{"formula": "Al2 Ga1 In3 Sb6", "sg": "P-4m2, no. 115", "xc": "TPSS", "computed band gap [eV]": 0.32}
{"formula": "Ir2 Pd1 Rh1", "sg": "R-3m, no. 166", "xc": "r²SCAN", "nearest neighbours (Rh–Ir) [Å]": 2.67, "nearest neighbours (Pd–Pd) [Å]": 2.72}
{"formula": "Ca1 Cs1 F6 Pu1", "sg": "Imma, no. 74", "xc": "r2SCAN+U", "magnetisation [T]": 0.28}
{"formula": "As2 Ga2 In5 Sb5", "sg": "Cm, no. 8", "xc": "r²SCAN", "density of states within about 0.4 eV of the Fermi level [states/eV per atom]": 0.052}